Simulation summary

Task: estimate the r²SCAN result for B2GeMo2 [#63].
Answer: magnetic moment 0.00 μB/formula unit

Q: What does r²SCAN give for Mo2Nb2V3 [#166]?
A: The magnetic moment is 0.00 μB/formula unit.

Task: estimate the r²SCAN+U result for AmCu2F8Na [#97].
Answer: magnetic moment 4.00 μB/formula unit

Task: estimate the r²SCAN result for HgMn3STe3 [#38] (remark: not the ground state).
Answer: magnetic moment 14.97 μB/formula unit

Q: What does r²SCAN+rVV10 give for SrNbO2N [I4cm]?
A: The magnetic moment is 0.00 μB/formula unit.

Task: estimate the HSE06 result for Mg2NCl [R-3m].
Answer: magnetic moment 0.00 μB/formula unit

Task: estimate the r²SCAN+U result for Fe11O24Ti5 [#1].
Answer: magnetic moment 20.0 μB/formula unit

Q: What does r²SCAN give for Ra2FeO4 [I4/mmm] (remark: the magnetic order is undecided)?
A: The magnetic moment is 3.92 μB/formula unit.